Simulation summary

PbRuCl6 (space group C2/m) by r2SCAN+rVV10 -> distance to the convex hull 71 meV per atom, cohesive energy of the solid 3.18 eV per atom, crystal density 3.99 g/cc, E_form (SOC) -0.934 eV per atom